[r²SCAN] amorphous MgAl2O4, O vacancy, mean over sites, Fermi level at the valence band's top, against O2 molecules (remark: the same calculation in HSE06 failed its lab check; a learned potential made the glass): defect formation energy (q = +2) = 0.86 eV, defect formation energy (q = +1) = 3.86 eV, defect formation energy (q = 0) = 6.42 eV, defect formation energy (q = -1) = 10.96 eV, defect formation energy (q = -2) = 15.24 eV
[r²SCAN+U+rVV10] MnZrF6 (C2/m): computed band gap = 4.2 eV
[r²SCAN with HSE06 band edges] Sr2ScSbO6 (P21/c), scandium antisite on the antimony site (Sc_Sb) (remark: further charges may be stable): N_unpaired (q = -1) = 1, N_unpaired (q = -2) = 0.00
[r²SCAN+rVV10] Rb3Y3PuS8 (R-3m): d_NN(Pu–S) = 2.71 Å, d_NN(Y–S) = 2.75 Å, d_NN(Rb–S) = 3.32 Å
[r²SCAN+rVV10] C6H4Br2O (P21/c): electron m* (∥ b) = 1.2 m_e, conduction-band effective mass along c = 4.0 m_e
[r²SCAN] ZrCrIn5 (P4/mmm): 5p orbital population per In atom (occupied states) = 2.1, occupied In 5p band centre relative to E_F = -3.53 eV
[r²SCAN + spin-orbit coupling] IrN2 (P21/c) (remark: The undoped crystal's own electrons and holes change the coefficient by 10 μV/K or more up to 10¹⁹ per cm³ at 600 K and up to 10²⁰ at 900 K, and the second set's often at heavier doping and lower temperature too. Those values hang on the gap, and on giving electrons and holes the same relaxation time. r2SCAN usually makes a gap too narrow. HSE06 gives these bands a gap of 1.10 eV): Seebeck coefficient along the maximum-conductivity direction at zero doping and T = 300 K = 286 μV/K, Seebeck coefficient along the maximum-conductivity direction at zero doping and T = 600 K = 299 μV/K, Seebeck coefficient along the maximum-conductivity direction at zero doping and T = 900 K = 235 μV/K, zero-doping Seebeck coefficient at room temperature in the second most conductive principal direction = 787 μV/K, zero-doping Seebeck coefficient at 600 K in the second most conductive principal direction = 474 μV/K, zero-doping Seebeck coefficient at 900 K in the second most conductive principal direction = 377 μV/K
[r²SCAN] KGaSe2 (C2/c): E_f = -1.1 eV per atom
[r²SCAN] Mn2GaSn (P4/mmm): E_f = 0.0 eV per atom
[r²SCAN with HSE06 band edges] HfO2 (P42/nmc), interstitial carbon atom (C_i), growth conditions giving the lowest defect formation energy: defect formation enthalpy with the Fermi energy at midgap = 4.46 eV
[r²SCAN] CaLaPuO6 (P-31c): energy above the hull (EAH) = 45 meV per atom, E_coh per atom = 5.94 eV per atom, density = 6.14 g/cm³, SOC-corrected formation energy = -3.089 eV per atom
[r²SCAN+rVV10] cubic ScAl3 (100)/cubic RuAl (110): work per unit area to separate the interface into two free surfaces = 4.14 J m-2, closest atomic contact across the interface = 2.52 Å, contact potential difference Φ(ScAl3) − Φ(RuAl) = -0.356 eV
[r²SCAN] Bi12TiO20 (I23): 2p orbital population per O atom (occupied states) = 5.0, centre of gravity of the occupied O 2p states with respect to the top of the valence band = -2.32 eV
[HSE06] GdCoPbSi2 (Ama2) (remark: doubtful: it includes the strain energy of another functional's geometry): E_f = -0.2 eV per atom
[r²SCAN] CuNbTe2 (P21/m): ρλ along the worst axis = 73.9 ×10⁻¹⁶ Ω m²
[r²SCAN] ZnPt(CN)4 (P42/mcm): V/N = 19 A^3/atom